DFT results

Q: What does r²SCAN give for orthorhombic O6 S1 Sr3 (space group No. 36)?
A: The calculated E_g (nonpolar reference) is 3.22 eV.

Task: estimate the r²SCAN result for BaBe2Si2O7 (space group Pmn21).
Answer: calculated E_g (nonpolar reference) 4.08 eV